| Formula | Space group | lab value | Functional | Result |
|---|---|---|---|---|
| Ba2HfO6Ti | Fm-3m, cubic | - | r2SCAN | density 7.29 g/cm^3; energy relative to competing phases 5 meV atom⁻¹; cohesive energy 6.74 eV per atom |
| Be3CuNi2 | P6/mmm, hexagonal | - | r2SCAN | density 5.85 g/cm^3; cohesive energy 4.22 eV per atom; density of states at the Fermi level 0.405 per eV per atom |
| GdRh2Si2 | I4/mmm | - | r2SCAN | density 8.47 g/cm^3; energy relative to competing phases -101 meV atom⁻¹; cohesive energy 6.02 eV per atom; density of states at the Fermi level 0.25 per eV per atom |
| CsO4Ru | I41/a, tetragonal | - | PBE | density 3.66 g/cm^3; energy relative to competing phases -85 meV atom⁻¹; cohesive energy 4.51 eV per atom; density of states at the Fermi level 1.24 per eV per atom |
| Al2PAs | P3m1 | - | PBEsol | density 3.070 g/cm^3; mean nearest-neighbour distance 2.395 angstrom; unit-cell parameter a 3.940 angstrom; c 19.30 angstrom; ⟨d⟩ from the Al site to its 4 NNs 2.413 angstrom |
| ZrNI | R-3m | ZrNI (FeOCl type, Pmmn): density = 5.31 g/cm³ (X-ray density, X-ray powder diffraction) | r2SCAN+rVV10 | density 6.10 g/cm^3; cohesive energy 5.73 eV per atom |
| MgMnTe3V | P-6m2, hexagonal | - | r2SCAN+rVV10 | density 5.85 g/cm^3; energy relative to competing phases 14 meV atom⁻¹; cohesive energy 3.68 eV per atom |
| BIr7Ta2 | Cm, monoclinic | - | PBE | density 20.01 g/cm^3; energy relative to competing phases 23 meV atom⁻¹; cohesive energy 7.96 eV per atom; density of states at the Fermi level 0.37 per eV per atom |